First-principles data

Formula & Space group & Theory & Result \\
\hline
Eu2Co4AsP3 & Amm2 & DFT-HSE06 & unit cell volume (20 atoms) 312.4 Å³ \\
trigonal BaYPt$_2$P$_2$ (barium yttrium platinum phosphide) & P$\bar{3}$m1, trigonal & DFT-PBEsol & unit cell volume 125.6 Å³; number of formula units Z 1; volume per atom 20.94 Å³ \\